| Compound | Functional | Result |
|---|---|---|
| tetragonal TaRu (101) on a cubic Ge (100) substrate | r2SCAN+rVV10 | d<sub>min</sub> (film–substrate) 2.50 Å; interface dipole potential step ΔV 0.41 eV |
| cubic RuAl (110) on a monoclinic TiS<sub>3</sub> (001) substrate | r2SCAN+rVV10 | d<sub>min</sub> (film–substrate) 2.25 Å; interface dipole potential step ΔV -0.08 eV |
| cubic LaPd<sub>3</sub> (100) on a tetragonal NbP (001) substrate | r2SCAN+rVV10 | d<sub>min</sub> (film–substrate) 2.53 Å |
| Pm-3m ZrRh3(100) on C2/m Al2O3(100) | r2SCAN+rVV10 | d<sub>min</sub> (film–substrate) 2.25 Å; interface dipole potential step ΔV 1.48 eV |
| I41md TaP(001) on R-3 Mo3Te4(10-11) | r2SCAN+rVV10 | d<sub>min</sub> (film–substrate) 2.54 Å; contact potential difference Φ(TaP) − Φ(Mo<sub>3</sub>Te<sub>4</sub>) -0.650 eV |
| Pnma TiSi(110) on P63/mmc K3Bi(10-11) | r2SCAN+rVV10 | d<sub>min</sub> (film–substrate) 2.84 Å; interface dipole potential step ΔV 2.42 eV |
| I4/mmm VNi3(001) on Pm-3m TlCl(100) | r2SCAN+rVV10 | d<sub>min</sub> (film–substrate) 2.30 Å |
| face-centered cubic Ag (111) on a spinel MgSc<sub>2</sub>S<sub>4</sub> (110) substrate | r2SCAN+rVV10 | d<sub>min</sub> (film–substrate) 2.49 Å; interface dipole potential step ΔV -0.0889 eV |
| CsCl-type HoRh (110) on a tetragonal Si<sub>3</sub>Ge (112) [diamond structure (110)] substrate | r2SCAN+rVV10 | d<sub>min</sub> (film–substrate) 2.38 Å; interface dipole potential step ΔV -1.12 eV |
| tetragonal YB<sub>4</sub> (100) on a cubic InP (111)B substrate | r2SCAN+rVV10 | d<sub>min</sub> (film–substrate) 1.93 Å; interface dipole potential step ΔV -1.87 eV |
| tetragonal NbP (101) on a cubic VFeSb (110) substrate | r2SCAN+rVV10 | d<sub>min</sub> (film–substrate) 2.17 Å; interface dipole potential step ΔV 0.40 eV |
| hexagonal Ba<sub>4</sub>Ta<sub>2</sub>O<sub>9</sub> (0001) on a grossite CaAl<sub>4</sub>O<sub>7</sub> (11-1) substrate | r2SCAN+rVV10 | d<sub>min</sub> (film–substrate) 1.73 Å |
| face-centered cubic Pt (100) on a tetragonal NbP (001) substrate, coincidence cell 3 | r2SCAN+rVV10 | d<sub>min</sub> (film–substrate) 2.47 Å |
| hexagonal ZrB<sub>2</sub> (10-11) on a tetragonal SrS<sub>2</sub> (001) substrate | r2SCAN+rVV10 | d<sub>min</sub> (film–substrate) 1.87 Å; interface dipole potential step ΔV -1.16 eV |
| bct In (001) on a cubic PbS (100) substrate | r2SCAN+rVV10 | d<sub>min</sub> (film–substrate) 2.74 Å |
| Fm-3m TiN(100) on Fdd2 Sr3As4(010) | r2SCAN+rVV10 | d<sub>min</sub> (film–substrate) 2.75 Å; interface dipole potential step ΔV 0.100 eV |
| cubic HfRu (110) on a monoclinic Bi<sub>2</sub>In<sub>4</sub>S<sub>9</sub> (001) substrate | r2SCAN+rVV10 | d<sub>min</sub> (film–substrate) 2.36 Å; interface dipole potential step ΔV -0.01 eV |
| SiO<sub>2</sub> (100) (P4<sub>1</sub>2<sub>1</sub>2) on a calcium ferrite-type SrIn<sub>2</sub>O<sub>4</sub> (001) substrate | r2SCAN+rVV10 | d<sub>min</sub> (film–substrate) 1.65 Å |
| chalcopyrite MgGeP<sub>2</sub> (001) on a B3 BeTe (100) substrate, coincidence cell 2 | r2SCAN+rVV10 | closest approach of atoms across the junction 2.15 Å |
| body-centered cubic Nb (110) on an orthorhombic CuSbS<sub>2</sub> (001) substrate | r2SCAN+rVV10 | d<sub>min</sub> (film–substrate) 2.40 Å; interface dipole potential step ΔV -0.417 eV |
| pyrite-type PdSb<sub>2</sub> (110) on a cubic SrO (100) substrate | r2SCAN+rVV10 | d<sub>min</sub> (film–substrate) 2.14 Å; interface dipole potential step ΔV 2.42 eV |
| F-43m ZnSe(110) on Cmc21 Bi2SiO5(100) | r2SCAN+rVV10 | d<sub>min</sub> (film–substrate) 1.95 Å; interface dipole potential step ΔV 0.613 eV |
| Cmcm ZrGe2(010) on F-43m ZnSe(110) | r2SCAN+rVV10 | d<sub>min</sub> (film–substrate) 2.69 Å; interface dipole potential step ΔV -1.06 eV |
| WC-type ZrTe (10-11) on a monoclinic Nb<sub>2</sub>O<sub>5</sub> (100) substrate | r2SCAN+rVV10 | d<sub>min</sub> (film–substrate) 2.02 Å; interface dipole potential step ΔV -1.74 eV |